compound, symmetry, system, functional, remark, result, experiment
Br8 Li1 Mn2 Rb3, P-3m1, -, r2SCAN+U+rVV10, -, size of the Mn NMR quadrupolar coupling CQ 26.5 MHz; highest-frequency Mn NQR line 7.95 MHz, -
AgMgGaSe3, Cm, -, HSE06, -, calculated Eg 1.30 eV, -
As5 Ga5 In2 Sb2, R3m, -, AK13, doubtful: the gap is so narrow that the bands may be crossed or inverted, calculated minimum vertical band gap 0.121 eV, -
La1 O2 Pu1 Te1, I4mm, -, r²SCAN, -, E_form -3.10 eV per atom, -
NiPtP amorphous alloy (atomic ratio Ni:Pt:P = 44:31:25), -, -, r²SCAN, a learned potential made the glass; this method failed its lab check, total thermal conductivity at 100 K 2.11 W m-1 K-1; total thermal conductivity at 150 K 3.01 W m-1 K-1; total thermal conductivity at 200 K 3.85 W m-1 K-1; total thermal conductivity at 250 K 4.67 W m-1 K-1; total thermal conductivity at 400 K 7.04 W m-1 K-1; total thermal conductivity at 500 K 8.65 W m-1 K-1, -
Br1 Cl1 F1 Rb3, P21/m, -, r2SCAN+rVV10, -, energy above hull (E_hull) 27 meV atom⁻¹; cohesive energy (E_coh) 3.40 eV per atom; density ρ 3.35 g/cc, -
Zn5TeSe4, I-4m2, "(001) surface, ending in half a plane of Zn over Se, Zn, Se, Zn, Se, Zn and Te and, on the other side, ending in half a plane of Zn over Se, Zn and Te", r²SCAN, -, surface energy averaged over both terminations 0.57 J m-2; directionally averaged mean tensile surface stress f -0.2 N/m, -
Li2 Nb1 O6 Sb1, R3, -, r²SCAN, -, net magnetization 0.00 μ_B/atom, -
Ca2 F1 N2, C2/c, "biaxially strained by +2% in the (001) plane, cell otherwise fixed", PET-OMat-S (machine-learned potential), -, frequency of the lowest Γ-point optical mode (negative values denote imaginary frequencies) 128.8 cm^-1, -
L12 Fe3Ga, -, -, r²SCAN, -, maximum magnetic moment on an individual atom 2.60 Bohr magnetons; magnetization 1.75 T; absolute spin polarisation at the Fermi level 48 %; energy gain of the FM state over the most stable alternative spin configuration 155 meV per magnetic atom, "Fe3Ga (Fm-3m): ordered moment 1.5 μB (for Fe, 298 K, site A)"
Al7 Ga5, C2/m, -, r²SCAN, -, ⟨V_Bader⟩(Ga) 18.8 Å^3; ⟨V_Bader⟩(Al) 14.9 Å^3, -
V4W2Al3, P-1, -, r²SCAN, -, resistivity–mean free path product along the worst axis 22.1 ×10⁻¹⁶ Ω m², -